First-principles data

| Compound | Space group | Theory | Result |
|---|---|---|---|
| Pt4NiFe5 | Pmmm, orthorhombic | r2SCAN | nearest neighbours (Fe–Fe) 2.42 Å; nearest neighbours (Fe–Ni) 2.58 Å; nearest neighbours (Ni–Pt) 2.58 Å; nearest neighbours (Fe–Pt) 2.67 Å |
| USc2Tl2Te6 | C2/m, monoclinic | r2SCAN+rVV10 | nearest neighbours (Sc–Te) 2.94 Å; nearest neighbours (U–Te) 3.05 Å; nearest neighbours (Tl–Te) 3.39 Å |
| Rh3NiCa2Ge4 | P-4m2, tetragonal | r2SCAN | nearest neighbours (Ni–Ge) 2.43 Å; nearest neighbours (Rh–Ge) 2.43 Å; nearest neighbours (Ca–Rh) 3.18 Å |
| RhP2 (rhodium diphosphide) | Pnnm, orthorhombic | r2SCAN | nearest neighbours (P–P) 2.21 Å; nearest neighbours (Rh–P) 2.35 Å |
| Sm3NaSiS7 | P6_3, hexagonal | r2SCAN | nearest neighbours (Si–S) 2.10 Å; nearest neighbours (Na–S) 2.71 Å; nearest neighbours (Sm–S) 2.84 Å |
| C14H10Cu2N6O | Pc | r2SCAN+rVV10 | nearest neighbours (N–H) 1.02 Å; nearest neighbours (C–H) 1.08 Å; nearest neighbours (C–N) 1.17 Å; nearest neighbours (C–O) 1.23 Å; nearest neighbours (C–C) 1.38 Å; nearest neighbours (Cu–C) 1.86 Å |
| VSnO2 | R-3m, rhombohedral | r2SCAN | nearest neighbours (V–O) 2.04 Å; nearest neighbours (Sn–O) 2.29 Å |
| FeYF5 | C2/c, monoclinic | r2SCAN+U | nearest neighbours (Fe–F) 1.98 Å; nearest neighbours (Y–F) 2.15 Å |